Calculated properties

face-centered tetragonal indium by DFT-r2SCAN (remark: doubtful: the cell's symmetry or starting geometry may have kept it from a lower structure) → elastic stiffness coefficient c11 65.72 GPa, elastic stiffness coefficient c12 56.74 GPa, elastic stiffness coefficient c13 48.54 GPa, elastic stiffness coefficient c33 47.17 GPa, elastic stiffness coefficient c44 8.18 GPa; vs measured: C11 = 44.5 GPa (single crystal, 293 K), C12 = 40 GPa (single crystal), C13 = 40.5 GPa (single crystal, 293 K), C33 = 44.4 GPa (single crystal, 293 K), C44 = 6.55 GPa (single crystal, 293 K)